Calculated properties

Formula, Space group, Theory, Wavenumber of the most intense Raman band [1/cm], Raman peak area percent (strongest line), Absolute Raman scattering efficiency of the strongest line [×10⁻⁹ per cm per sr], Total Raman scattering efficiency [×10⁻⁹ per cm per sr], Average electronic dielectric constant
tetragonal Lu2Ge2O7, -, r2SCAN, 846, 29, 100, 360, 3.56
rhombohedral Sc3InS6, No. 146, r2SCAN, 324, 16, 600, 3900, 7.56
monoclinic Cd2Zn2Te3Se, No. 5, r²SCAN+rVV10 and r²SCAN, 57, 40, 400, 1000, 7.46
rhombohedral Ta3Sb(PO4)6, No. 146, r2SCAN, 1250, 36, 360, 1000, 3.23
tetragonal K5Pr4Si4O16F, No. 82, r2SCAN, 843, 16, 25, 160, 3.08
rhombohedral ZnBeTe2, No. 160, r²SCAN+rVV10 and r²SCAN, 152, 34, 410, 1200, 7.34